First-principles data

Sc2Ni3Ge4 (space group Cmce) | r²SCAN | computed E_gap 0.00 eV